Simulation summary

Q: What does HSE06+SOC give for electron transport in CaAgVO₄ (Pnma, #62)?
A: The thermopower at 300 K for a doping level of 1e+18 cm⁻³ is -588 μV/K, the thermopower at 300 K for a doping level of 1e+19 cm⁻³ is -390 μV/K, the thermopower at 300 K for a doping level of 1e+20 cm⁻³ is -200 μV/K and the thermopower at 300 K for a doping level of 1e+21 cm⁻³ is -55 μV/K.

Q: What does r2SCAN meta-GGA give for HfAu₄ (Pnma, #62)?
A: The product of resistivity and electron mean free path along the least favourable axis is 36.7 ×10⁻¹⁶ Ω m².

Q: What does r2SCAN meta-GGA give for Y₂CuAgSn₂ (Pm, #6)?
A: The product of resistivity and electron mean free path along the least favourable axis is 104 ×10⁻¹⁶ Ω m².

Q: What does r2SCAN+rVV10 shifted to the HSE06 gap give for TlScGeCl6 (P312)?
A: The static refractive index n(0) is 1.95, the electronic dielectric constant is 3.81, the n at 589 nm is 2.02, the long-wavelength refractive-index anisotropy is 0.051, the double refraction for 589 nm light is 0.067 and the Abbe's number is 19.

Q: What does r2SCAN meta-GGA give for Ca₃Mg₂Ag₃ (P6₃/mcm, #193)?
A: The DOS at the Fermi level is 0.57 per eV per atom.

Q: What does r2SCAN meta-GGA give for CsBe₂P₃O₁₀ (C2/c, #15)?
A: The m_e* at 4° from [101̄] is 0.53 mₑ, the electron m* (∥ b) is 0.54 mₑ and the m_e* at 15° from [101] is 0.56 mₑ.

Task: estimate the TM result for Ti₃W₅ (Im3̄m, #229).
Answer: density of states N(E) averaged over approximately E_F ± 0.2 eV 1.312 states/eV per atom

Q: What does HSE06+SOC give for KMo₃S₃ (P6₃/m, #176)?
A: The S (undoped, τ ∝ 1/DOS, 600 K) is -7 μV/K and the S (undoped, τ ∝ 1/DOS, 900 K) is -4 μV/K.